C14H15ClN2OPd (P-1, no. 2) by r2SCAN+rVV10 shifted to the HSE06 gap → refractive index at long wavelengths 1.84, electronic permittivity 3.39, refractive index at 589 nm 1.91, birefringence at long wavelengths 0.336, birefringence at 589 nm 0.399, Abbe number 16
Na2Sc2TiSe6 (C2/m, no. 12) by r2SCAN shifted to the HSE06 gap → refractive index at long wavelengths 2.78, electronic permittivity 7.71, refractive index at 589 nm 3.14, birefringence at long wavelengths 0.462, birefringence at 589 nm 0.304, onset of direct absorption at 1 per μm 1.71 eV
AuAlCr4S8 (F-43m, no. 216) by r2SCAN shifted to the HSE06 gap → refractive index at long wavelengths 2.97, electronic permittivity 8.85, refractive index at 589 nm 3.68, onset of direct absorption at 1 per μm 2.08 eV, theoretical onset above band gap 0.03 eV, onset of direct absorption at 10 per μm 2.40 eV
LaNb7O19 (P321, no. 150) by r2SCAN shifted to the HSE06 gap → refractive index at long wavelengths 2.31, electronic permittivity 5.33, refractive index at 589 nm 2.40, birefringence at long wavelengths 0.059, birefringence at 589 nm 0.069, Abbe number 20